Simulation summary

| crystal | space group | method | result |
|---|---|---|---|
| Bi2Th3O6Se3 | P-3m1 | DFT (r2SCAN) | cell volume 282.8 Å³; number of atoms in the cell 14 |
| CO₂-I | - | DFT (r2SCAN) | unit cell volume 173.5 Å³; number of atoms in the cell 12; volume per atom 14.46 Å³ |
| Pd₂Ir | Cmmm | PET-OMat-S (machine-learned potential) | volume of the unit cell 179.5 Å³; number of atoms in the cell 12 |
| Bi₃Se₃O₂ | I4/mmm | MACE-MPA-0+D3(BJ) (machine-learned potential) | volume of the conventional unit cell (32 atoms) 718.7 Å³ |
| L11 CuNi | - | DFT (PBE) | unit-cell volume (hexagonal axes, Z = 3) 68.04 Å³ |
| Ba₂Zn₂GePb | Amm2 | DFT (PBEsol) | unit cell volume (Z = 2) 351.7 Å³ |
| CsICl₆ | R3̄ | DFT-LDA | cell volume (hexagonal axes) 648.3 Å³; number of formula units Z 3; volume per atom 27.01 Å³ |
| Ag4In3 | I4/mmm | SOGGA | cell volume V (14 atoms) 267.0 Å³ |
| SnIBr | P4/nmm | PET-OMat-S (machine-learned potential) | volume of the conventional unit cell 220.5 Å³; number of formula units Z 2 |
| rock-salt NbC | - | DFT-LDA | unit cell volume (8 atoms) 88.35 Å³ |
| Bi₃AsS₃ | P2₁/m | r2SCAN+D3(BJ) | cell volume 378.4 Å³; number of atoms in the cell 14; volume per atom 27.03 Å³ |
| rock-salt CsF | - | PET-OMAD-S (machine-learned potential) | cell volume V (8 atoms) 210.2 Å³ |
| Pd₂Zr₃LiN | Fd3̄m | DFT (PBEsol) | unit-cell volume 1724 Å³; number of atoms in the cell 112 |
| CuK₂F₄ | I4/mmm | r2SCAN+U | unit cell volume (Z = 2) 215.3 Å³ |
| Zn₂CuPdCa₄ | P6̄m2 | BEEF-vdW | unit cell volume (Z = 1) 233.0 Å³ |
| ordered W₀.₅Mo₀.₅S₀.₂₅Se₁.₇₅ | P3m1 | PBE+D3(BJ) | volume of the unit cell (12 atoms) 233.7 Å³ |
| Rb₂CsAt₃ | P3̄m1 | r2SCAN+rVV10 | conventional cell volume 327.8 Å³; number of atoms in the cell 6; volume per atom 54.63 Å³ |
| PdS6F2 | C2/m | rVV10 | unit cell volume 358.7 Å³; number of formula units Z 2 |
| AgP₂ | P2₁/c | DFT (r2SCAN) | unit cell volume 227.4 Å³; number of atoms in the cell 12 |
| BiAg₂SbS₄ | C2/m | DFT (PBEsol) | cell volume 332.3 Å³; number of formula units Z 2 |
| rock-salt KI | - | TPSS | volume of the unit cell (Z = 4) 378.7 Å³ |
| ordered Cs₀.₂₅K₀.₂₅Na₀.₅MgP | I4mm | hybrid DFT (HSE06) | conventional cell volume 613.5 Å³; number of atoms in the cell 24 |
| SrCaAg4Al4 | Imma | DFT (r2SCAN) | cell volume V 853.0 Å³; number of formula units Z 4 |
| Y₄As₃Se | I4/mmm | DFT (r2SCAN) | unit cell volume 391.2 Å³; number of atoms in the cell 16; volume per atom 24.45 Å³ |
| CdPb₂O₂I₂ | C2/m | DFT-LDA | conventional cell volume (14 atoms) 338.2 Å³; volume per atom 24.16 Å³ |
| Co₃Cs₂S₄ | Ibam | DFT (r2SCAN) | unit cell volume 884.2 Å³; number of formula units Z 4 |
| CsSiI₃ | R3m | DFT (PBE) | cell volume V (hexagonal axes, 15 atoms) 668.0 Å³ |
| KCaCO₃F | P6̄m2 | DFT (r2SCAN) | volume of the conventional unit cell 99.61 Å³; number of formula units Z 1 |
| Al3InGa2As6 | P1 | DFT (PBE) | unit cell volume 587.2 Å³; number of formula units Z 2 |
| Cd₂RaAs₂ | P3̄m1 | DFT (r2SCAN) | volume of the unit cell 144.3 Å³; number of atoms in the cell 5; volume per atom 28.86 Å³ |
| Bi₂NiY₅ | Pnma | DFT (PBEsol) | cell volume V 851.2 Å³; number of atoms in the cell 32 |
| V₃HfS₄O₄ | Cmmm | DFT (PBE) | cell volume (Z = 2) 341.7 Å³ |